First-principles data

With r2SCAN meta-GGA, we obtain for HfZrPd2Cu2Ga2 (space group P-4m2) an electronic density of states N(E_F) with SO coupling of 0.33 per eV per atom.
Calculations on ZrTiSbP (space group P63mc) with r2SCAN meta-GGA yield an electronic density of states N(E_F) with SO coupling of 0.28 per eV per atom.
Calculations on HfMnFe (space group Imma) with r2SCAN meta-GGA yield an electronic density of states N(E_F) with SO coupling of 0.58 per eV per atom and an E_coh (SOC) of 4.79 eV atom⁻¹.
With r2SCAN meta-GGA, we obtain for PtCu3 (space group I4/mmm) an electronic density of states N(E_F) with SO coupling of 0.32 per eV per atom and an E_coh (SOC) of 4.34 eV atom⁻¹.
Calculations on La3Ag2Au (space group P4/mmm) with r2SCAN meta-GGA yield an electronic density of states N(E_F) with SO coupling of 0.76 per eV per atom.
Calculations on Pd2AuSn2 (space group P3m1) with r2SCAN meta-GGA yield an electronic density of states N(E_F) with SO coupling of 0.34 per eV per atom.
With r²SCAN+rVV10, we obtain for Sr2CuAu3Sb4 (space group P-4m2) an electronic density of states N(E_F) with SO coupling of 0.29 per eV per atom.
With r2SCAN meta-GGA, we obtain for Pd2SnSe3 (space group P-3m1) an electronic density of states N(E_F) with SO coupling of 0.73 per eV per atom.